Pt₇Zn (Fm3̄m, No. 225)
functional: DFT-r2SCAN
average partial charge on platinum by Bader partitioning: -0.12 e
average partial charge on zinc by Bader partitioning: 0.83 e

Sc₆P₂Se₃S (C2/m, No. 12)
functional: DFT-r2SCAN
G-modulus: 62.5 GPa
elastic modulus: 154 GPa
Poisson's ratio: 0.23
density: 4.28 g cm⁻³
bulk modulus under hydrostatic loading: 93.8 GPa
AU: 0.48

Zr₄MoGa₃ (I4/mcm, No. 140)
functional: DFT-HSE06
average DOS within approximately ±0.4 eV of the Fermi level: 0.725 states/eV per atom

ordered Mg₀.₂₅Cd₀.₇₅F₂ (Immm, No. 71)
functional: DD-RSH-CAM
computed VBM–CBM gap: 9.5 eV

Sn₃Ge₃Si₈ (R3m, No. 160), As-on-Ge substitution (AsGe) (site 3 of 3), 1 out of 9
functional: DFT-r2SCAN
ΔE_sub: 0.6 eV

Ag₆GeSO₈ (I4₁/amd, No. 141)
functional: DFT-HSE06
computed electronic gap between occupied and empty levels: 0.800 eV

Ca₂MnIr₃ (R3̄m, No. 166)
functional: DFT-r2SCAN
logarithmic volume derivative of the magnetic moment: 0.77
bulk modulus under hydrostatic loading: 137 GPa

NbAgIn2 (P4/mmm)
functional: DFT-r2SCAN
average interband ε₂ between 800 and 2500 nm: 14